Computed values

double perovskite Ba2NiMoO6 by r2SCAN -> D_calc 6.69 g cm⁻³, E_hull (compound itself excluded from the hull) -24 meV/atom, E_coh 5.66 eV/atom
PbMgTeO6 (P312) by r2SCAN -> D_calc 7.13 g cm⁻³, E_hull (compound itself excluded from the hull) 22 meV/atom, E_coh 4.14 eV/atom
MnVO4 (Imma) by r2SCAN -> D_calc 4.55 g cm⁻³, E_hull (compound itself excluded from the hull) 7 meV/atom, E_coh 5.55 eV/atom
TlAlTi2O6 (Immm) by r2SCAN+rVV10 -> D_calc 5.35 g cm⁻³, E_coh 6.26 eV/atom
NbPt2 (Immm) by PBEsol (remark: doubtful) -> D_calc 17.23 g cm⁻³
FrLiMgI4 (P4/nbm) by r2SCAN -> D_calc 3.87 g cm⁻³, E_hull (compound itself excluded from the hull) 15 meV/atom
Sc2Pt2In (P4/mbm) by r2SCAN -> D_calc 10.38 g cm⁻³, E_hull (compound itself excluded from the hull) -4 meV/atom, E_coh 5.51 eV/atom, Fermi-level density of states 0.51 per eV per atom
Ir2AlSi (I4/mmm) by r2SCAN -> D_calc 13.70 g cm⁻³, E_coh 6.23 eV/atom, Fermi-level density of states 0.599 per eV per atom